Computed values

When WNi5Zn4 [P4/mmm, No. 123] is calculated with r2SCAN (remark: metallic, and in good metals electrons carry most of the heat), the K/G is 2.22, the longitudinal wave speed cL is 5.40 km/s, the S-wave velocity VS is 2.86 km/s, the average sound speed v_avg is 3.20 km/s, the ΘD is 418 K and the minimum lattice contribution to the thermal conductivity is 1.2 W m-1 K-1.